Within r2SCAN, Nb20Co3Pt6Si [Pm] is found to have a B0 of 213 GPa.

ZrSc₅N₆ [C2/m] was studied in r2SCAN, where its B0 equals 222 GPa.